Calculated properties

RbIrO$_4$ in C2/c by DFT (r2SCAN) → avg. Bader vol. (Rb) 26.6 Å³, avg. Bader vol. (Ir) 10.8 Å³, avg. Bader vol. (O) 15.9 Å³
Fr2SnCl4 in I4/mmm by r2SCAN+rVV10 → E_above_hull 21 meV atom⁻¹, ρ 4.42 g/cc, SOC-corrected formation energy -1.832 eV/atom
(11$\bar{1}$) Cu$_2$CdSnTe$_3$S surface in Cm, outermost layer a half-occupied layer of Cd, subsurface Te, from the bulk band edges by r2SCAN+rVV10 → surface electron affinity χ 4.17 eV
MgSb4Se7 in P-3m1 by r2SCAN+rVV10 → incompressibility 38 GPa
Y$_4$IrPd$_3$ in Pmm2 by DFT (r2SCAN) → bandwidth of hyperbolic dispersion 0.00 eV, absorptive part ε$_2$ of the interband dielectric function averaged from 800 to 2500 nm 23
film of Ag(001) on polar orthorhombic hafnia-structured HfO$_2$(210) by r2SCAN+rVV10 → separation between the metal and substrate slabs 1.95 Å
HfCuGeSi in P4/nmm by optB88-vdW → ΔH$_f$ -0.38 eV/atom
Mg$_3$RhGa$_2$ in Immm, +1% uniaxial strain parallel to [100] by hybrid DFT (HSE06) (remark: doubtful: it relaxed to a cell whose proportions differ from the given one's by over 8%) → lowest zone-center optical phonon frequency (negative if imaginary) 72.34 cm^-1
Sm(IO$_3$)$_3$ in P2$_1$/c, S$_\text{O}$, Wyckoff position 4e at (0.36, 0.66, 0.05) by DD-RSH-CAM (remark: 4f levels left out) → (4+/3+) thermodynamic transition level above the valence band edge 1.74 eV, (4+/3+) thermodynamic transition level below the conduction band edge 4.72 eV, (3+/2+) thermodynamic transition level above the valence band edge 2.40 eV, (3+/2+) thermodynamic transition level below the conduction band edge 4.06 eV, (2+/+) thermodynamic transition level above the valence band edge 2.57 eV, (2+/+) thermodynamic transition level below the conduction band edge 3.89 eV
BiMn(AsO$_4$)$_2$ in I$\bar{4}$m2 by r2SCAN+U → incompressibility 118 GPa
Na2PdCl5 in Cmcm by hybrid DFT (HSE06) → theoretical energy gap 0.00 eV
Tb$_3$Ga$_5$O$_{12}$ garnet by DFT (r2SCAN) → shear modulus G 90.4 GPa, Young's modulus E 232 GPa, Poisson coefficient 0.28, ρ 7.26 g/cc, bulk modulus of elasticity 179 GPa, elastic anisotropy (universal index) 0.01; vs measured: density 7.13 g/cm³ (garnet, single crystal)
(Cu$_{0.875}$In$_{0.125}$)$_2$O in Pn$\bar{3}$m, substitutionally disordered alloy by DFT (r2SCAN) (remark: The cell didn't keep the structure that is given, since its atoms lie 0.33 Å (rms) from their sites and it was strained by 4%, so its values are those of a distorted form) → V/N 13.8 Å^3/atom
Sc$_2$CoAgGa$_4$ in Amm2 by DFT (r2SCAN) → ΔH$_f$ -0.43 eV/atom
(211) La$_2$Mn$_4$GeSiC$_2$ surface in Amm2 by DFT (r2SCAN) → surface energy σ 1.22 J/m²
ordered In$_{0.25}$Al$_{0.75}$P in P$\bar{4}$3m, V$_\text{In}$ by r2SCAN with HSE06 band edges (remark: further charges may be stable) → zero-phonon energy for electron capture at a centre of charge +3 1.44 eV, Franck-Condon shift d$_{FC}$ for capture of an electron by a center of charge +3 0.24 eV, average phonon energy for electron capture in charge state +3 19 meV, lower bound to the Huang-Rhys S factor for electron capture at a centre in charge state +3 12.4, classical barrier for electron capture by multiphonon emission at a center of charge +3 1.54 eV, PL peak position for radiative electron capture by the +3 charge state 1.21 eV
Nb6VW in Amm2 by DFT (r2SCAN) → magnitude of the V spin magnetic moment with spin-orbit coupling 1.60 μ_B
R32 Ni$_3$S$_2$(01$\bar{1}$2) on a Pm$\bar{3}$m YbPd(110) substrate by r2SCAN+rVV10 → W$_{sep}$ 2.49 J/m², shortest distance across the interface 2.39 Å, contact potential across the interface 2.07 eV
BaMgZn$_2$Al$_2$ in P$\bar{3}$m1 by hybrid DFT (HSE06) → theoretical energy gap 0.00 eV
Hf2TaRu in P4/mmm, (110) surface, 6.8 Å film by DFT (r2SCAN) → work function φ 4.25 eV
Re$_4$Ru$_{12}$Si$_{16}$H in R3, nonmagnetic calculation by DFT (r2SCAN) → ΔH$_f$ -0.52 eV/atom
ordered GaSe$_{0.5}$S$_{0.5}$ in Cm, -2% uniaxial strain parallel to [100] by PET-OMat-S+D3(BJ) (machine-learned potential) (remark: doubtful: it relaxed to a cell whose proportions differ from the given one's by over 8%) → V/N 23.1 Å^3/atom
CuNb$_2$O$_6$ in Pbcn, at T = 600 K by DFT (r2SCAN) → κ$_L$ 2.7 W/(m·K), phonon thermal conductivity of the isotopically pure crystal 2.7 W/(m·K), phonon thermal conductivity κ$_{ph}$ in grains of size 100 nm 2.4 W/(m·K), phonon thermal diffusivity 0.79 mm²/s, ρc_v 3.37 MJ/(m³ K), heat-capacity-weighted mean anharmonic linewidth relative to frequency (%) 4.4
monoclinic AlNbO$_4$, V$_\text{O}$[0], Wyckoff 4i, x = 0.37, y = 0, z = 0.81, oxygen-rich growth by DFT (r2SCAN) → formation energy before relaxation 6.49 eV, ΔM$_{tot}$ 0.0 μ_B